Calculated properties

BiSb3S6 (R3m) by r²SCAN+rVV10 -> magnetization M 0.0 μ_B/atom
AlGa2Ru4Cr (R-3m) by r²SCAN (remark: the magnetic order is undecided) -> magnetization M 0.0 μ_B/atom